Calculated properties

Calculations on rocksalt RbCl with SCAN yield a volume of the conventional unit cell of 283.5 Å³ and a number of formula units Z of 4.
Calculations on MgCoMn2B (P4/mmm) with PBEsol yield a unit cell volume of 59.96 Å³ and a number of formula units Z of 1.
Calculations on MgFe4P2 (Pnnm) with r2SCAN yield a cell volume of 176.5 Å³ and a number of atoms in the cell of 14.
Calculations on InScAl2Sb4 (Pmm2) with revPBE yield a volume of the conventional unit cell of 272.8 Å³, a number of atoms in the cell of 8 and a volume per atom of 34.10 Å³.
Calculations on HfZr3O8 (I-42m) with PBEsol yield a cell volume V of 265.3 Å³ and a number of formula units Z of 2.
Calculations on C24H30Dy2O18P6 (P-1) with r2SCAN+rVV10 yield a cell volume V (80 atoms) of 815.2 Å³.
Calculations on ordered SrGe0.5Si0.5N2 (I-4) with HSE06 yield a unit-cell volume of 219.0 Å³ and a number of atoms in the cell of 16.
With r2SCAN, we obtain for Ca2Ni2Si (Fdd2) a unit cell volume of 743.6 Å³ and a number of formula units Z of 8.
With MACE-MPA-0 (machine-learned potential), we obtain for BAl2Sb3 (P3m1) a volume of the conventional unit cell (Z = 1) of 156.6 Å³.
Calculations on Ca2Ni7 (R-3m) with r2SCAN yield a cell volume (hexagonal axes, Z = 6) of 751.7 Å³.
Calculations on Cs2Zn3N2Te (P6/mmm) with LDA yield a cell volume V (Z = 1) of 222.0 Å³.
With r2SCAN+rVV10, we obtain for MnRu5Sn6 (C2/m) a unit-cell volume (24 atoms) of 467.1 Å³.
With PBEsol, we obtain for LaMnO3 (R-3) (remark: not the ground state) a unit cell volume (hexagonal axes) of 347.7 Å³, a number of atoms in the cell of 30 and a volume per atom of 11.59 Å³.
With r2SCAN+rVV10, we obtain for Zr2PtGeSi (C2/m) a cell volume (Z = 4) of 346.7 Å³.
Calculations on CsCl-type MgPd with PET-MAD-S 1.6 (machine-learned potential) yield a conventional cell volume (Z = 1) of 31.38 Å³ and a volume per atom of 15.69 Å³.
Calculations on B2 CoAl (Pm-3m) with PBE yield a volume of the unit cell of 23.20 Å³ and a number of atoms in the cell of 2.
With PBE, we obtain for Pb2GeSn (P3m1) a unit cell volume of 147.0 Å³, a number of formula units Z of 1 and a volume per atom of 36.74 Å³.
Calculations on SnGe2C3Si2 (P1) with OFR2 yield a unit-cell volume of 114.6 Å³ and a number of atoms in the cell of 8.
With PET-MAD-S 1.6 (machine-learned potential), we obtain for Pb4MgSeS4 (I4/m) a cell volume V of 514.0 Å³, a number of formula units Z of 2 and a volume per atom of 25.70 Å³.
With optB86b-vdW, we obtain for CaB2SiO6 (R-3) a cell volume (hexagonal axes) of 284.8 Å³ and a number of atoms in the cell of 30.
Calculations on C32H30O8S2 (P-1) with rVV10 yield a volume of the conventional unit cell of 683.4 Å³ and a number of atoms in the cell of 72.
Calculations on ZB GaAs with vdW-DF-cx yield a unit cell volume of 183.2 Å³ and a number of atoms in the cell of 8.
With HSE06, we obtain for Lu8Bi7TaO32 (C2) a conventional cell volume (96 atoms) of 1196 Å³ and a volume per atom of 12.46 Å³.
Calculations on Tl2SnPbS3 (Cm) with r2SCAN yield a unit cell volume of 395.0 Å³ and a number of atoms in the cell of 14.
With r2SCAN+rVV10, we obtain for FeIn2SiSe6 (C2) a unit cell volume of 1059 Å³ and a number of atoms in the cell of 40.
Calculations on Ba2ZrSnO6 (P4/mmm) with PET-OMAD-S (machine-learned potential) yield a volume of the unit cell of 143.4 Å³ and a number of atoms in the cell of 10.
Calculations on GaGeSbSe (P3m1) with r2SCAN+rVV10 yield a volume of the conventional unit cell (4 atoms) of 109.2 Å³.
Calculations on ordered CdAs0.5P1.5 (Pc) with r2SCAN+rVV10 yield a cell volume of 289.2 Å³ and a number of atoms in the cell of 12.
With r2SCAN, we obtain for V2RhPd (P4/mmm) a volume of the unit cell of 55.08 Å³ and a number of formula units Z of 1.
Calculations on Ti2V2Ir (I4/mmm) with PET-OMAD-S (machine-learned potential) yield a unit-cell volume of 141.0 Å³, a number of formula units Z of 2 and a volume per atom of 14.10 Å³.
With r2SCAN, we obtain for La2Y3In4 (P21/c) a volume of the unit cell (18 atoms) of 553.1 Å³.
Calculations on Zr2AlN3 (Immm) with MACE-MPA-0 (machine-learned potential) yield a unit-cell volume of 133.5 Å³, a number of formula units Z of 2 and a volume per atom of 11.12 Å³.